First-principles data

CdI2-type MgI₂ in #164 | r2SCAN+D3(BJ) | unit cell volume (Z = 1) 102.7 Å³ | volume per atom 34.24 Å³
RbCaSb in P4/nmm | DFT-PBEsol | unit cell volume 238.0 Å³ | number of formula units Z 2
KNa2Hg4 in I4/mmm | DFT-r2SCAN | unit cell volume 391.6 Å³ | number of formula units Z 2
Mg3YAu4 in P4/mmm | DFT-r2SCAN | unit cell volume 153.0 Å³ | number of formula units Z 1
Ca4RhO6 in R-3c | DFT-r2SCAN | unit cell volume (hexagonal axes) 830.9 Å³ | number of atoms in the cell 66
InGa₂N₃ in #44 | PET-MAD-S 1.6 (machine-learned potential) | cell volume V (12 atoms) 151.8 Å³ | volume per atom 12.65 Å³
Ta₂AlC in #8 | DFT-r2SCAN | unit cell volume (8 atoms) 114.2 Å³
Sc₂S₂Se in #71 | PET-MAD-S 1.6 (machine-learned potential) | unit cell volume (Z = 2) 228.8 Å³
Cu₂Al in #164 | SevenNet-l3i5 (machine-learned potential) | unit-cell volume 75.61 Å³ | number of formula units Z 2
1T-TiSe₂ | LAK | unit-cell volume 72.27 Å³ | number of formula units Z 1
NH₄SbCl₆ in #15 | r2SCAN+D4 | cell volume (48 atoms) 888.5 Å³
GeSi9 in I-4m2 | GFN1-xTB (tight binding) | volume of the unit cell 443.8 Å³ | number of formula units Z 2
W₂Co₃Al in #65 | EAM (force field) | unit-cell volume (12 atoms) 164.8 Å³
AlB₅N₄P₂ in #8 | DFT-r2SCAN | volume of the unit cell (24 atoms) 270.9 Å³
β-Ga2Se3 in Cc | DFT-PBEsol | unit cell volume (Z = 4) 489.3 Å³
Ti7Fe6 in R-3m | DFT-PBEsol | cell volume V (hexagonal axes, Z = 3) 515.7 Å³